Within HSE06, Mg2Zn2SSe3 in Cm is found to have a volume of the conventional unit cell of 380.5 Å³, a number of formula units Z of 2 and a volume per atom of 23.78 Å³.

Br2H2Si in C2/c was studied in HSE06+D3, where its unit cell volume equals 995.5 Å³, its number of atoms in the cell equals 40 and its volume per atom equals 24.89 Å³.

AlGaSb2O8 in Cm was studied in MACE-MPA-0+D3(BJ) (machine-learned potential), where its unit cell volume equals 294.5 Å³ and its number of formula units Z equals 2.

Within r²SCAN, AuCu2Ni in Pmmm is found to have a unit cell volume (4 atoms) of 50.84 Å³ and a volume per atom of 12.71 Å³.

BaTiPb2O6 in P4mm was studied in r²SCAN, where its conventional cell volume (Z = 1) equals 147.0 Å³.

LaPrPt10 in Immm was studied in r²SCAN, where its unit cell volume equals 446.2 Å³ and its number of atoms in the cell equals 24.

Within r²SCAN, In4Mo5Nb7O24 in Cm is found to have a conventional cell volume (80 atoms) of 1292 Å³.

Within SevenNet-l3i5+D3(BJ) (machine-learned potential), AlIn4N8Y3 in C222 is found to have a volume of the unit cell (Z = 2) of 413.2 Å³.

Within MACE-MPA-0 (machine-learned potential), Sc2O3 in R-3c is found to have a unit cell volume (hexagonal axes, Z = 6) of 358.6 Å³.

Within r²SCAN, lead metavanadate in C2/m is found to have a volume of the conventional unit cell of 274.7 Å³, a number of atoms in the cell of 18 and a volume per atom of 15.26 Å³.

Within LDA, SSeSn in C2/m is found to have a cell volume V of 278.7 Å³ and a number of formula units Z of 4.

AuBr5La4 in C2/m was studied in PET-OMat-S (machine-learned potential), where its volume of the unit cell (20 atoms) equals 704.3 Å³.

Hg2SeTe in Pmn2_1 was studied in TPSS, where its volume of the unit cell equals 268.9 Å³ and its number of formula units Z equals 2.

Within r2SCAN+rVV10, HfRe2S3Se2Te in Cm is found to have a unit cell volume (18 atoms) of 372.9 Å³ and a volume per atom of 20.72 Å³.

Within r²SCAN, CsNb2O6Rb in R3m is found to have a unit cell volume (hexagonal axes, 30 atoms) of 435.9 Å³.

TaZr2Te6 in P-3m1 was studied in rVV10, where its cell volume V (9 atoms) equals 271.0 Å³.

AlGaPb6Zr10 in P-31m was studied in PET-MAD-S 1.6 (machine-learned potential), where its volume of the unit cell equals 401.4 Å³ and its number of atoms in the cell equals 18.

Within MACE-MPA-0+D3(BJ) (machine-learned potential), beta-mercury sulfide is found to have a unit cell volume of 208.7 Å³ and a number of formula units Z of 4.

Within optB86b-vdW, CuSn in P6/mmm is found to have a volume of the conventional unit cell (Z = 3) of 116.2 Å³.

F4ORbSb in P-1 was studied in r²SCAN, where its cell volume V (Z = 2) equals 252.0 Å³.

Heusler Co2FeIn was studied in r²SCAN, where its unit cell volume equals 209.8 Å³ and its number of atoms in the cell equals 16.

AlAs2In2P in Imm2 was studied in PBE, where its unit cell volume equals 315.8 Å³, its number of atoms in the cell equals 12 and its volume per atom equals 26.32 Å³.

Within r²SCAN, dimolybdenum nitride in Cmcm is found to have a volume of the unit cell (12 atoms) of 143.9 Å³ and a volume per atom of 11.99 Å³.

NbPd5Si in P4/mmm was studied in PET-OMat-S (machine-learned potential), where its unit cell volume (Z = 1) equals 109.2 Å³.